AgAu$_2$PS$_4$ (I222) by DFT-r2SCAN => Kurtz–Perry effective second-harmonic generation coefficient d$_{KP}$ 16.8 pm/V, maximum SHG coefficient d for parallel pump and harmonic polarizations 23.0 pm/V, Miller's delta 0.084 pm/V
Bi$_2$K$_4$Zn (C222$_1$) by DFT-r2SCAN => Kurtz–Perry effective second-harmonic generation coefficient d$_{KP}$ 9.70 pm/V, maximum SHG coefficient d for parallel pump and harmonic polarizations 13.3 pm/V, Miller's delta 0.060 pm/V
Ag$_2$BaGeS$_3$Se (Cm) by DFT-r2SCAN => Kurtz–Perry effective second-harmonic generation coefficient d$_{KP}$ 8.32 pm/V, maximum SHG coefficient d for parallel pump and harmonic polarizations 13.1 pm/V, Miller's delta 0.054 pm/V
BaGeSe2 (Pmc21) by DFT-r2SCAN => Kurtz–Perry effective second-harmonic generation coefficient d$_{KP}$ 30.3 pm/V, maximum SHG coefficient d for parallel pump and harmonic polarizations 52.8 pm/V, Miller's delta 0.076 pm/V
LiClO4·3H2O (P63mc) by DFT-r2SCAN => Kurtz–Perry effective second-harmonic generation coefficient d$_{KP}$ 0.28 pm/V, maximum SHG coefficient d for parallel pump and harmonic polarizations 0.34 pm/V, Miller's delta 0.137 pm/V
Ga$_5$La$_3$O$_{14}$Pt (P321) by DFT-r2SCAN => Kurtz–Perry effective second-harmonic generation coefficient d$_{KP}$ 1.94 pm/V, maximum SHG coefficient d for parallel pump and harmonic polarizations 2.81 pm/V, Miller's delta 0.065 pm/V
LaN$_4$Sr$_2$Ta (Pmn2$_1$) by DFT-r2SCAN => Kurtz–Perry effective second-harmonic generation coefficient d$_{KP}$ 9.02 pm/V, maximum SHG coefficient d for parallel pump and harmonic polarizations 19.2 pm/V, Miller's delta 0.112 pm/V
SrNb4O11 (P6322) by DFT-r2SCAN => Kurtz–Perry effective second-harmonic generation coefficient d$_{KP}$ 0.00 pm/V, maximum SHG coefficient d for parallel pump and harmonic polarizations 0.00 pm/V